## C2/m NbSb2(20-1) on P63/mmc LaSeF(10-10)
r2SCAN+rVV10 results
remark: this method failed a lab check: work of separation
work of separation: 0.40 J/m²

## MgO(100) [Fm-3m]/InGaP2(100) [P-4m2] [zincblende (110)]
r2SCAN+rVV10 results
work of separation: 0.424 J/m²
shortest distance across: 2.31 Å
interface dipole: -1.13 eV

## Fm-3m PbSe(100) on P-3m1 SnS2(0001)
r2SCAN+rVV10 results
work of separation: 0.35 J/m²
shortest distance across: 3.43 Å
interface dipole: -0.52 eV

## CaWO4(112) (scheelite structure)–Au(111) interface
r2SCAN+rVV10 results
remark: this method failed a lab check: a work of adhesion's change between two substrates
work of separation: 0.490 J/m²
work of adhesion (at most twice the metal's surface energy): 0.488 J/m²
contact angle: 127 degrees